| formula | symmetry | method | remark | result |
|---|---|---|---|---|
| Co2P | No. 225 | PET-OMat-S (machine-learned potential) | - | unit cell volume 137.0 Å³; number of formula units Z 4 |
| EuCl2·2H2O | No. 12 | r²SCAN+D3 | - | unit cell volume (Z = 2) 290.9 Å³ |
| A15 SnTa3 | - | SG4 | - | unit cell volume 146.1 Å³; number of atoms in the cell 8; volume per atom 18.27 Å³ |
| Ga3B2NP4 | R3m | HISS | - | unit cell volume (hexagonal axes, 30 atoms) 438.7 Å³ |
| PbBa3S4 | No. 221 | r2SCAN | - | unit cell volume 255.4 Å³; number of atoms in the cell 8; volume per atom 31.92 Å³ |
| TaCuO2I2 | No. 63 | r²SCAN+rVV10 | - | unit cell volume 505.7 Å³; number of atoms in the cell 24 |
| InS | No. 58 | SG4 | doubtful: it relaxed to a cell whose proportions differ from the given one's by over 8% | unit cell volume 180.4 Å³; number of atoms in the cell 8; volume per atom 22.55 Å³ |
| α-Ti | - | TM | - | unit cell volume 34.28 Å³; number of atoms in the cell 2; volume per atom 17.14 Å³ |
| Li2GeF6 | No. 150 | PET-MAD-S 1.6 (machine-learned potential) | - | unit cell volume 276.0 Å³; number of atoms in the cell 27 |
| MgCsRbCl4 | No. 107 | r2SCAN | - | unit cell volume (Z = 2) 424.4 Å³ |
| Hf4Al3C6 | P63/mmc | MACE-MPA-0 (machine-learned potential) | - | unit cell volume (26 atoms) 314.1 Å³ |
| GaNa2BO4 | No. 82 | SevenNet-l3i5 (machine-learned potential) | - | unit cell volume 175.9 Å³; number of atoms in the cell 16 |
| SnAg2BaSe4 | No. 121 | PBEsol | - | unit cell volume 436.1 Å³; number of formula units Z 2 |
| Ni3CoFe8Mn4 | No. 107 | SevenNet-l3i5 (machine-learned potential) | - | unit cell volume 357.2 Å³; number of formula units Z 2 |
| AgAu2Bi | P4/mmm | r2SCAN | - | unit cell volume 81.72 Å³; number of formula units Z 1 |
| Sn3InMg4Sr2 | No. 115 | r2SCAN | - | unit cell volume 278.2 Å³; number of formula units Z 1 |